At the r2SCANh level, tetragonal Ta<sub>3</sub>Ba<sub>2</sub>RbO<sub>10</sub> (No. 123) shows a V/N of 15 Å³ per atom. At the r2SCAN+rVV10 level, Cu2Fe2WS5 (Cmcm) shows a V/N of 16 Å³ per atom. According to r²SCAN, PdInF5 (P21) has a V/N of 13 Å³ per atom. At the r²SCAN level, tetragonal Al<sub>2</sub>Ru<sub>3</sub>Zr (No. 123) shows a V/N of 15 Å³ per atom.